formula; space group; method; result
M-type gadolinium tantalate; -; DFT-PBEsol; ε_s 20.4
Ba4Sb2O; P21/m, No. 11; r2SCAN+rVV10 shifted to the HSE06 gap; "refractive index in the long-wavelength limit 2.85; electronic part of the relative permittivity (ε_el) 8.14; RI at 589 nm 3.70; static electronic birefringence 0.092; optical anisotropy Δn (589 nm) 0.461; optical absorption edge at 1 μm⁻¹ (direct transitions only) 1.50 eV"